DFT results

Bi2CrZr4 in I4/mcm, no. 140 / r2SCAN meta-GGA / average Cr spin magnetic moment within the atomic sphere: 1.87 Bohr magnetons